Simulation summary

Within DFT-r2SCAN, TaIr$_2$Ge$_2$ (tantalum iridium germanide) [Pnnm, No. 58] is found to have a resistivity × MFP, worst axis of 129 ×10⁻¹⁶ Ω m².
Within DFT-r2SCAN, the Ca-Zn-Sn compound Ca$_3$Zn$_6$Sn$_5$ [Pmmn, No. 59] is found to have a resistivity × MFP, worst axis of 36.6 ×10⁻¹⁶ Ω m².
Within DFT-r2SCAN, Ba$_8$PdAs$_2$ (barium palladium arsenide) [C2/m, No. 12] is found to have a resistivity × MFP, worst axis of 111 ×10⁻¹⁶ Ω m² and a current spin polarisation P of 27 %.
Within DFT-r2SCAN, the La-Pt-In compound LaPtIn$_4$ [Cmcm, No. 63] is found to have a resistivity × MFP, worst axis of 30.2 ×10⁻¹⁶ Ω m².
Y$_2$Rh$_{12}$Sb$_7$ (yttrium rhodium antimonide) [P$\bar{3}$, No. 147] was studied in DFT-r2SCAN, where its resistivity × MFP, worst axis equals 31.8 ×10⁻¹⁶ Ω m².
Within r²SCAN+rVV10, CuZnTe$_2$ (copper zinc telluride) [I$\bar{4}$2d, No. 122] is found to have a resistivity × MFP, worst axis of 17.7 ×10⁻¹⁶ Ω m².
Within DFT-r2SCAN, the Y-Mg-Ag compound YMgAg [Pnma, No. 62] is found to have a resistivity × MFP, worst axis of 30.8 ×10⁻¹⁶ Ω m².
Within DFT-r2SCAN, the Cu-Au-Ga compound Cu$_4$Au$_5$Ga [P4/mmm, No. 123] is found to have a resistivity × MFP, worst axis of 10.4 ×10⁻¹⁶ Ω m².
Within DFT-r2SCAN, the Ag-Ga compound Ag$_4$Ga$_3$ [R$\bar{3}$, No. 148] is found to have a resistivity × MFP, worst axis of 17.2 ×10⁻¹⁶ Ω m².
the Ca-Ag-Au compound Ca$_4$AgAu$_2$ [Cm, No. 8] was studied in DFT-r2SCAN, where its resistivity × MFP, worst axis equals 30.9 ×10⁻¹⁶ Ω m².
Within DFT-r2SCAN, PtInS (platinum indium sulfide) [Pmn2$_1$, No. 31] is found to have a resistivity × MFP, worst axis of 63.9 ×10⁻¹⁶ Ω m².
LaNb2Ru2 [I4/mmm] was studied in DFT-r2SCAN, where its resistivity × MFP, worst axis equals 17.3 ×10⁻¹⁶ Ω m².
Within DFT-r2SCAN, the Cu-Ag-Au compound Cu$_2$AgAu [Cm, No. 8] is found to have a resistivity × MFP, worst axis of 9.23 ×10⁻¹⁶ Ω m².
Within DFT-r2SCAN, La$_4$Ga$_2$Si$_5$ (lanthanum gallium silicide) [P2/m, No. 10] is found to have a resistivity × MFP, worst axis of 38.7 ×10⁻¹⁶ Ω m².
Within DFT-r2SCAN, Zr$_2$RuIr$_3$Si$_4$ (zirconium ruthenium iridium silicide) [P$\bar{4}$m2, No. 115] is found to have a resistivity × MFP, worst axis of 41.8 ×10⁻¹⁶ Ω m².
Within DFT-r2SCAN, ScAu8Al2 [C2/m] is found to have a resistivity × MFP, worst axis of 25.1 ×10⁻¹⁶ Ω m².
Rh2In5 [C2/m] was studied in DFT-r2SCAN, where its resistivity × MFP, worst axis equals 32.4 ×10⁻¹⁶ Ω m².
Au7Sn [C2/m] was studied in DFT-r2SCAN, where its resistivity × MFP, worst axis equals 12.3 ×10⁻¹⁶ Ω m².
the V-Cr-Ga compound V$_2$CrGa [Ama2, No. 40] was studied in DFT-r2SCAN, where its resistivity × MFP, worst axis equals 22.0 ×10⁻¹⁶ Ω m² and its current spin polarisation P equals 10 %.
Cu$_6$AlO$_8$Cl [R$\bar{3}$m, No. 166] was studied in DFT-r2SCAN, where its resistivity × MFP, worst axis equals 206 ×10⁻¹⁶ Ω m² and its current spin polarisation P equals 79 %.
Within DFT-r2SCAN, ScPt$_7$Ge$_2$ (scandium platinum germanide) [I4/mmm, No. 139] is found to have a resistivity × MFP, worst axis of 29.9 ×10⁻¹⁶ Ω m².
Within DFT-r2SCAN, trigonal BaSi2 [P-3m1] is found to have a resistivity × MFP, worst axis of 34.1 ×10⁻¹⁶ Ω m².
Within DFT-r2SCAN, the Fe-Ti-Al compound Fe$_2$TiAl [P4/mmm, No. 123] is found to have a resistivity × MFP, worst axis of 12.9 ×10⁻¹⁶ Ω m² and a current spin polarisation P of 58 %.
the Ba-In-Ga compound Ba$_3$In$_2$Ga$_2$ [Immm, No. 71] was studied in DFT-r2SCAN, where its resistivity × MFP, worst axis equals 527 ×10⁻¹⁶ Ω m².
Ce$_4$GePo$_3$ [I4/mmm, No. 139] was studied in r²SCAN+rVV10, where its resistivity × MFP, worst axis equals 31.8 ×10⁻¹⁶ Ω m² and its current spin polarisation P equals -12 %.
Within DFT-r2SCAN, the Sr-Mg-In compound Sr$_3$Mg$_3$In$_8$ [Immm, No. 71] is found to have a resistivity × MFP, worst axis of 36.8 ×10⁻¹⁶ Ω m².
the Fe-Au-Al compound Fe$_2$AuAl [I4/mmm, No. 139] was studied in DFT-r2SCAN, where its resistivity × MFP, worst axis equals 12.3 ×10⁻¹⁶ Ω m² and its current spin polarisation P equals 54 %.
the Y-Mg-Zn compound YMg$_{11}$Zn [C2/m, No. 12] was studied in DFT-r2SCAN, where its resistivity × MFP, worst axis equals 21.9 ×10⁻¹⁶ Ω m².
Within DFT-r2SCAN, the Ba-Pt-Au compound BaPt$_4$Au$_8$ [I4/mmm, No. 139] is found to have a resistivity × MFP, worst axis of 15.8 ×10⁻¹⁶ Ω m².
Within DFT-r2SCAN, Ba$_2$GaGe (barium gallium germanide) [Amm2, No. 38] is found to have a resistivity × MFP, worst axis of 183 ×10⁻¹⁶ Ω m² and a current spin polarisation P of 10 %.
Within DFT-r2SCAN, Y$_2$Ir$_3$Ge$_4$ (yttrium iridium germanide) [Cmce, No. 64] is found to have a resistivity × MFP, worst axis of 33.5 ×10⁻¹⁶ Ω m².
the Mg-Ti-Ni compound MgTi$_4$Ni$_5$ [P4/mmm, No. 123] was studied in DFT-r2SCAN, where its resistivity × MFP, worst axis equals 9.68 ×10⁻¹⁶ Ω m².